Computed values

With r²SCAN and r²SCAN+rVV10, we obtain for Sr₅N₂S₂ (C2/m, #12) a static dielectric constant of 15.
Calculations on largely disordered Zn₃Hf/a-HfO₂, interfacial oxygen 4.5 nm⁻² with r²SCAN with HSE06 band edges (remark: a learned potential made the glass; doubtful) yield a hole barrier of 4.028 eV.
Calculations on HfRu(110) on a TiO₂(101) (I4₁/amd) substrate with r²SCAN+rVV10 yield a shortest distance across of 1.98 Å and an interface dipole of -0.58 eV.
With r²SCAN+U, we obtain for FeNbF6 (P-1) a shear modulus of 16.7 GPa, a Young's modulus of 36.7 GPa, a Poisson ratio of 0.10, a density of 3.82 g/cm³, a hydrostatic bulk modulus of 10.4 GPa and a universal anisotropy index of 5.8.
Calculations on Ag2TeSe (Cm) with r²SCAN+rVV10 yield a calculated band gap of 0.0 eV.
Calculations on Ba3P4O13 (P-1) with r2SCAN yield an electron effective mass of 0.52 electron masses.
With r²SCAN+rVV10 shifted to the HSE06 gap, we obtain for RbAgCu2Br4 (I222) a refractive index at long wavelengths of 1.90, an electronic permittivity of 3.60, a refractive index at 589 nm of 1.95, a birefringence at long wavelengths of 0.067, a birefringence at 589 nm of 0.063 and a Abbe number of 23.
Calculations on MnCo₃Fe₂Ni₂ (P4̄m2, #115) with HSE12s (remark: not the ground state) yield a calculated band gap of 0.0 eV.
With PBE+D3, we obtain for antifluorite Be₂C an elastic constant C33 of 603 GPa, an elastic constant C44 of 228 GPa and an elastic constant C66 of 228 GPa.
With r2SCAN, we obtain for the (101̄1) surface of LiSbTe₂ (R3̄m, #166) a surface energy of 0.3 J/m².
With r2SCAN, we obtain for BaCa(BO₃)F (Cm, #8) an electron Frohlich coupling of 3.98, an electron polaron binding of 179 meV, an electron polaron mass of 1.4 m_e, a hole Frohlich coupling of 9.68 and a mean longitudinal polar phonon of 43 meV.
Calculations on CoIr6Zn (C2/m) with r2SCAN yield a states at Fermi level with spin-orbit coupling of 0.70 per eV per atom and a cohesive energy with spin-orbit coupling of 5.59 eV/atom.
Calculations on InGa3N3As (Cm) with r2SCAN yield a formation energy of -0.1 eV per atom.
With r²SCAN + SOC, we obtain for C8H16N2NiS2 (C2/c) a valence spin splitting of 0.00 meV, a valence spin splitting coefficient α of 0.00 eV Å, a conduction spin splitting of 0.00 meV and a conduction spin splitting coefficient α of 0.00 eV Å.
With r2SCAN, we obtain for MgW₂Ir₃ (P4/mmm, #123) a states at the Fermi level of 0.49 per eV per atom.
With HSE06, we obtain for MnPtF₆ (R3̄, #148) a sizes of the largest moments within atomic spheres (Mn) of 4.23 μB.
Calculations on Mg₄CuAu₂ (R3̄m, #166) with r2SCAN yield a permittivity at 633 nm (ε1) of -14 and a permittivity at 633 nm (ε2) of 13.
With r²SCAN+U, we obtain for NaIn2UI6 (R3) a magnetic moment of 0.3 μB per atom.
With LDA, we obtain for the (1 0 0) surface of Sr₂ZnWO₆ (I4/m, #87) (film thickness 11.1 Å) (remark: doubtful: it includes the strain energy of another functional's geometry) a surface energy of 1.6 J/m².
Calculations on HfIrZn (Pnma, #62) with r2SCAN yield a shear modulus of 39 GPa and a Young's modulus of 109 GPa.
Calculations on Ru2O5 (C2/m) with r2SCAN yield an electron mass (along b) of 0.99 m_e, an electron mass (at 2° from c) of 2.8 m_e and an electron mass (at 2° from the normal to the bc plane) of 11 m_e.
With r2SCAN, we obtain for ZrGe (Cmcm, #63) (-1.5% (001) biaxial strain) a lowest optical phonon at the zone centre (negative if imaginary) of 104.1 cm⁻¹.
With r2SCAN, we obtain for RhH (Fm-3m) a volume of 8 Å³ per atom.
Calculations on TiGeO₄ (P2/c, #13) with r²SCAN+D3(BJ)-ATM yield a volume of 10 Å³ per atom.